Computed values

At the r2SCAN+rVV10 level, MnN (space group F-43m) shows a conventional cell volume of 86.88 Å³ and a number of atoms in the cell of 8.